{"compound": "SbSiTe3", "space_group": "R-3", "system": "(10-17) surface, ending in Te over Te (out of SiTe), Si (out of SiTe), Sb, Te and Te", "method": "r2SCAN+rVV10", "Δz of surface Te (positive away from the slab center) [Å]": -0.02}
{"compound": "tungsten iron boride (W2FeB2)", "space_group": "P4/mbm", "system": "(100) surface, outermost layer half a layer of Fe, subsurface B", "method": "r2SCAN", "Δz of surface Fe (positive away from the slab center) [Å]": -0.06}
{"compound": "lanthanum oxysulphate", "space_group": "C2/c", "system": "(001) surface, outermost layer La, subsurface O", "method": "r2SCAN", "Δz of surface La (positive away from the slab center) [Å]": -0.25}
{"compound": "y-YPS", "system": "(103) surface, outermost layer SiO2, subsurface Y2O3", "method": "r2SCAN", "Δz of surface O (positive away from the slab center) [Å]": -0.11, "Δz of surface Si (positive away from the slab center) [Å]": -0.37}
{"compound": "zinc nickel oxide (ZnNi4O5)", "space_group": "C2/m", "system": "(010) surface, outermost layer ZnNi4O5, subsurface ZnNi4O5", "method": "r2SCAN+U", "Δz of surface O (positive away from the slab center) [Å]": -0.07, "Δz of surface Ni (positive away from the slab center) [Å]": -0.11, "Δz of surface Zn (positive away from the slab center) [Å]": -0.09}
{"compound": "Pb3P2S8", "space_group": "P2_13", "system": "(110) surface, outermost layer half a layer of Pb2S4, subsurface S", "method": "r2SCAN+rVV10", "Δz of surface S (positive away from the slab center) [Å]": 0.04, "Δz of surface Pb (positive away from the slab center) [Å]": -0.43}
{"compound": "La-Mn-Ir compound La2MnIr3", "space_group": "R-3m", "system": "(10-11) surface, outermost layer half a layer of Ir, subsurface La", "method": "r2SCAN", "Δz of surface Ir (positive away from the slab center) [Å]": -0.22}
{"compound": "AgTiF6", "space_group": "P-1", "system": "(01-1) surface, ending in F over 2 F", "method": "r2SCAN", "Δz of surface F (positive away from the slab center) [Å]": -0.04}
{"compound": "ScGa(BO3)2", "space_group": "R-3", "system": "(01-12) surface, outermost layer BO, subsurface 2 O", "method": "r2SCAN", "Δz of surface O (positive away from the slab center) [Å]": -0.18, "Δz of surface B (positive away from the slab center) [Å]": -0.56}
{"compound": "LiSrP3O9", "space_group": "P-1", "system": "(011) surface, outermost layer Li, subsurface half a layer of O, SrO and O", "method": "r2SCAN", "Δz of surface Li (positive away from the slab center) [Å]": -1.00}
{"compound": "CdGeAsP", "space_group": "Cc", "system": "(010) surface, outermost layer CdAs, subsurface Ge", "method": "r2SCAN", "Δz of surface Cd (positive away from the slab center) [Å]": -0.41, "Δz of surface As (positive away from the slab center) [Å]": 0.38}
{"compound": "holmium iron germanide (HoFe2Ge2)", "space_group": "I4/mmm", "system": "(101) surface, outermost layer half a layer of Ho, subsurface Fe", "method": "r2SCAN", "Δz of surface Ho (positive away from the slab center) [Å]": -0.36}
{"compound": "calcium cobalt nitride (CaCoN3)", "space_group": "C2/m", "system": "(010) surface, outermost layer CaCoN3, subsurface CaCoN3", "method": "r2SCAN", "Δz of surface Co (positive away from the slab center) [Å]": 0.02, "Δz of surface Ca (positive away from the slab center) [Å]": -0.24}
{"compound": "bilayer calcium ruthenate", "space_group": "P2/c", "system": "(010) surface, outermost layer 2 O, subsurface O", "method": "r2SCAN", "Δz of surface O (positive away from the slab center) [Å]": -0.07}
{"compound": "potassium yttrium copper sulfide (KY2CuS4)", "space_group": "Cmcm", "system": "(100) surface, outermost layer KY2CuS4, subsurface KY2CuS4", "method": "r2SCAN", "Δz of surface K (positive away from the slab center) [Å]": 0.13, "Δz of surface Cu (positive away from the slab center) [Å]": -0.35, "Δz of surface Y (positive away from the slab center) [Å]": -0.28}
{"compound": "scandium ruthenium silicide (Sc2RuSi2)", "space_group": "C2/m", "system": "(010) surface, outermost layer Sc2RuSi2, subsurface Sc2RuSi2", "method": "r2SCAN", "Δz of surface Ru (positive away from the slab center) [Å]": -0.08}
{"compound": "C6H5Br3Se", "space_group": "C2/c", "system": "(010) surface, outermost layer 2 H, subsurface 2 H, 4 C, C2H2, C2H2 and 4 C", "method": "r2SCAN+rVV10", "Δz of surface H (positive away from the slab center) [Å]": -0.02}
{"compound": "LiClO4·3H2O", "space_group": "P6_3mc", "system": "(10-10) surface, outermost layer half a layer of Li, subsurface 2 H", "method": "r2SCAN+rVV10", "Δz of surface Li (positive away from the slab center) [Å]": -1.43}
{"compound": "barium tin phosphide (Ba3SnP3)", "space_group": "P2_1/c", "system": "(100) surface, outermost layer half a layer of Ba, subsurface P", "method": "r2SCAN+rVV10", "Δz of surface Ba (positive away from the slab center) [Å]": -0.29}
{"compound": "kotoite-type trinickel diborate", "system": "(011) surface, outermost layer O, subsurface NiO", "method": "r2SCAN+U", "Δz of surface O (positive away from the slab center) [Å]": -0.12}
{"compound": "zirconium silicide (Zr3Si)", "space_group": "P4_2/n", "system": "(100) surface, outermost layer Zr, subsurface Si and Zr", "method": "r2SCAN", "Δz of surface Zr (positive away from the slab center) [Å]": -0.13}
{"compound": "Ba-Hg compound BaHg", "space_group": "Pm-3m", "system": "(100) surface, outermost layer half a layer of Hg, subsurface Ba", "method": "r2SCAN", "Δz of surface Hg (positive away from the slab center) [Å]": -0.24}
{"compound": "Sr2Mn(PO4)(P2O7)", "space_group": "P2_1/c", "system": "(011) surface, outermost layer SrO4, subsurface O", "method": "r2SCAN+U", "Δz of surface Sr (positive away from the slab center) [Å]": -0.43}
{"compound": "barium trisulfide", "space_group": "P2_12_12", "system": "(010) surface, outermost layer half a layer of S, subsurface S", "method": "r2SCAN+rVV10", "Δz of surface S (positive away from the slab center) [Å]": -0.18}